Computed values

Formula	Symmetry	Functional	Result
Si6Ta2Ti	C222, #21	r2SCAN meta-GGA	Ti-site Vzz 1.57 ×10²¹ V/m²; EFG asymmetry (Ti) 0.95; Ti quadrupolar coupling magnitude 9.39 MHz; highest ν_NQR(Ti) 1.81 MHz; Ta-site Vzz 5.02 ×10²¹ V/m²; EFG asymmetry (Ta) 0.63
Ba2N4TiZr	P4mm, #99	HSE06 hybrid DFT	calculated energy band gap 1.95 eV
CaF8Mg2V	Cmmm, #65	r²SCAN+U	K/μ 2.50; compressional wave velocity 6.73 km s⁻¹; speed of sound (transverse waves) 3.44 km s⁻¹; average speed of sound 3.85 km s⁻¹; θD 495 K; minimum phonon thermal conductivity 1.4 W m-1 K-1
zircon-type samarium orthovanadate	-	r2SCAN meta-GGA	effective mass of electrons 1.20 m0